Q: What does PET-OMat-S (machine-learned potential) give for CrRu5 (Cm)?
A: The cell volume is 161.6 Å³ and the number of atoms in the cell is 12.

Q: What does HISS give for Al5N3P2 (R3m)?
A: The cell volume (hexagonal axes, Z = 3) is 412.9 Å³.

Task: estimate the GGA-PBE result for AgNaBr₂ (P4/mmm).
Answer: unit cell volume (4 atoms) 103.7 Å³ and volume per atom 25.93 Å³

Task: estimate the r²SCAN result for Ti₂MnNa₃S₆ (P1̄).
Answer: volume of the unit cell (12 atoms) 224.5 Å³

Task: estimate the revTPSS result for Tc₃Mo₂V₃ (Pmmm).
Answer: cell volume V (Z = 1) 111.8 Å³

Q: What does HSEsol give for ringwoodite (Mg₂SiO₄)?
A: The unit cell volume is 514.1 Å³ and the number of formula units Z is 8.

Task: estimate the GGA-PBEsol result for Sc₃As₂Te (P3̄m1).
Answer: volume of the unit cell (6 atoms) 127.7 Å³

Q: What does B1WC give for CdZnO2 (I-42d)?
A: The unit cell volume is 218.6 Å³ and the number of atoms in the cell is 16.

Task: estimate the r2SCAN+D3(BJ)-ATM result for Ruddlesden-Popper Zn₂K₃F₇.
Answer: unit-cell volume (24 atoms) 342.5 Å³

Task: estimate the LDA result for AgSnSb2 (Cmmm).
Answer: unit cell volume (8 atoms) 201.3 Å³

Q: What does LDA give for Ir₃Hf (Pm3̄m)?
A: The unit cell volume is 59.28 Å³ and the number of formula units Z is 1.

Q: What does r2SCAN+rVV10 give for Ta₄OTe₉I₄ (C2/c)?
A: The unit cell volume is 2340 Å³ and the number of atoms in the cell is 72.

Task: estimate the r²SCAN result for MgGa₂O₇B₂ (R32).
Answer: unit-cell volume (hexagonal axes) 445.0 Å³ and number of formula units Z 3

Q: What does GGA-PBEsol give for LiPoO₂Br (P2₁/m)?
A: The cell volume V is 185.2 Å³, the number of formula units Z is 2 and the volume per atom is 18.52 Å³.

Task: estimate the r²SCAN result for Ti₂BC (Pmma).
Answer: cell volume V 339.5 Å³ and number of atoms in the cell 32

Task: estimate the r2SCAN+SOC result for Cd₂PbSeTe₂ (P3m1).
Answer: unit cell volume 437.6 Å³, number of atoms in the cell 12 and volume per atom 36.47 Å³

Task: estimate the GGA-PBEsol result for HgPbS₂ (P3m1) (remark: doubtful).
Answer: conventional cell volume (Z = 1) 118.4 Å³

Q: What does rVV10 give for Sn₂PtSe₆ (R3̄)?
A: The unit cell volume (hexagonal axes, Z = 3) is 683.0 Å³.

Task: estimate the GGA-PBE result for SbAlNAs (P3m1).
Answer: unit cell volume 83.62 Å³ and number of atoms in the cell 4

Task: estimate the GGA-PBEsol result for In₃Ti₂ (P4/m).
Answer: unit cell volume (10 atoms) 192.4 Å³

Task: estimate the r²SCAN result for Al₃GaO₆ (Pna2₁).
Answer: cell volume V 368.4 Å³ and number of formula units Z 4

Task: estimate the GGA-PBEsol result for Zr₃P₄ (R3̄m).
Answer: unit cell volume (hexagonal axes) 400.7 Å³ and number of formula units Z 3

Q: What does HSEsol give for HfLuRbO₄ (Pmc2₁)?
A: The unit cell volume is 391.7 Å³, the number of atoms in the cell is 28 and the volume per atom is 13.99 Å³.

Q: What does PET-OMAD-S (machine-learned potential) give for GaAl₂Ag₃S₆ (P31m)?
A: The volume of the conventional unit cell (Z = 1) is 216.6 Å³.